Simulation summary

BiSCl [Pnma, #62]
functional: r²SCAN
net moment per formula unit: 0.00 μB